crystal & symmetry & system & method & result \\
\hline
AgBaCeSSe2 & Cmcm & - & r2SCAN+rVV10 shifted to the HSE06 gap & n_a(589 nm) 2.50; refractive index along the b axis at 589 nm 2.43; refractive index n in the crystallographic c direction at λ = 589 nm 2.46 \\
C7H10CoN2O11 & P-1 & - & r2SCAN+U+rVV10 & mean atoms-in-molecules (AIM) basin volume for N 6.9 Å3; mean atoms-in-molecules (AIM) basin volume for H 2.6 Å3; mean atoms-in-molecules (AIM) basin volume for Co 9.1 Å3; mean atoms-in-molecules (AIM) basin volume for C 8.7 Å3; mean atoms-in-molecules (AIM) basin volume for O 15.5 Å3 \\
C15H12N4 & P-1 & - & r2SCAN+rVV10 & calculated direct band gap 3.66 eV \\
BaCeCl5 & C2/c & - & r2SCAN+U shifted to the HSE06 gap & refractive index in the long-wavelength limit 1.75; electronic contribution to the dielectric constant 3.06; 589 nm refractive index 1.77; optical birefringence (λ → ∞) 0.033; birefringence at a wavelength of 589 nm 0.035; Abbe's number 57 \\
baddeleyite-type O2Ti & - & vanadium atom occupying a Ti lattice site & r2SCAN with HSE06 band edges & ZPL (h⁺ capture at q = 0) 1.98 eV; E_rel (h⁺ capture at q = 0) 0.53 eV; mean phonon energy E_ph for capture of a hole by the 0 charge state 77 meV; vertical emission energy for radiative hole capture by the 0 state 1.45 eV \\
SrNi2P4 & Fddd & - & r²SCAN & S11 at 0 K 6.26 1/TPa; S22 at 0 K 7.07 1/TPa; S33 at 0 K 6.45 1/TPa; S12 at 0 K -1.56 1/TPa; S13 at 0 K -1.43 1/TPa; S23 at 0 K -2.22 1/TPa \\
Co2Ni & C2/m & - & r²SCAN & Ni magnetic moment 0.81 μB \\
Nb3Pd2 & I4/mmm & -1.5% biaxial strain in the (001) plane & GGA-PBEsol & density of states within about 0.2 eV of the Fermi energy 0.709 states/eV per atom; energy difference ΔE with respect to the unstrained lattice 8.937 meV per atom; average in-plane stress (tensile positive) -6.097 GPa \\